First-principles data

We ran r2SCAN meta-GGA on scheelite-type SrZnF4 and found that its volume of the conventional unit cell is 345.1 Å³ and its number of atoms in the cell is 24.
When trigonal RbLiGeF6 in P312 is calculated with r²SCAN+D3(BJ)-ATM, the cell volume V (Z = 1) is 136.9 Å³.
We ran r²SCAN+rVV10 on monoclinic Bi3IrS6 in P21/m and found that its volume of the conventional unit cell (20 atoms) is 477.2 Å³.
We ran PBE+U on tetragonal MnBi2O6 in P42/mnm and found that its conventional cell volume (18 atoms) is 246.6 Å³.
We ran DFT (PBEsol) on rhombohedral Sc2GeSe in R-3m and found that its unit cell volume (hexagonal axes, Z = 3) is 240.7 Å³.
We ran r2SCAN meta-GGA on monoclinic K2IrBr2F4 in C2/m and found that its unit cell volume (Z = 2) is 401.8 Å³.
When In2SiTe in I-42d is calculated with r²SCAN+rVV10, the unit cell volume (16 atoms) is 503.7 Å³.
We ran r²SCAN+rVV10 on β-GaSe in P63/mmc and found that its cell volume is 196.7 Å³ and its number of formula units Z is 4.
When hexagonal BaAgZn in P63/mmc is calculated with r2SCAN meta-GGA, the conventional cell volume (6 atoms) is 173.5 Å³.
We ran DFT (PBEsol) on tetragonal Ti3MoRu2 in P4/mmm and found that its unit-cell volume (6 atoms) is 87.00 Å³.
We ran r2SCAN meta-GGA on A15 V3Sb in Pm-3n and found that its volume of the conventional unit cell is 118.0 Å³ and its number of formula units Z is 2.
We ran HSE06 hybrid DFT on rhombohedral Hg3BeTe4 in R3m and found that its cell volume V (hexagonal axes, Z = 3) is 768.3 Å³.